Simulation summary

Q: What does HSE give for CaHClF2 [P21/m]?
A: The calculated band gap is 7.25 eV.

Task: estimate the r²SCAN result for K$_{3}$LaBi$_{2}$O$_{6}$ [P$\bar{3}$m1].
Answer: ΔE(VB1–VB2) 0.02 eV

Q: What does DFT-LDA give for HfZr$_{2}$W$_{3}$N$_{6}$ [P3] (remark: doubtful: it includes the strain energy of another functional's geometry)?
A: The ΔE$_{f}$ is -1.61 eV/atom.

Q: What does r2SCAN+rVV10 give for C8H24F6N7NiP [P-1]?
A: The effective electron mass in the a direction is 5.8 m_e.

Task: estimate the PET-MAD-S 1.6 (machine-learned potential) result for La$_{6}$SbAs$_{2}$Te$_{3}$ [C2/m].
Answer: S-wave velocity of the polycrystalline material 2.149 km/s and Debye temperature from elastic constants 222.9 K

Task: estimate the r²SCAN result for BaAuGe [P$\bar{6}$m2].
Answer: Re(ε) at 633 nm -3.4 and imaginary part of the dielectric constant at a wavelength of 633 nm 13

Q: What does r2SCAN+rVV10 give for UCs₂Se₃ [C2/m]?
A: The net magnetic moment μ is 0.00 μB/atom.

Q: What does r²SCAN give for Sr 3d core electrons in Sr$_{2}$Ti$_{3}$O$_{8}$ [C2/m] (reference: strontium, in space group 225)?
A: The BE relative to the VBM is 130.59 eV, the core-electron binding energy shift (ΔCEBE) is -3.61 eV, the ΔBE (initial-state contribution) is -5.30 eV and the final-state contribution to the core-level shift is 1.69 eV.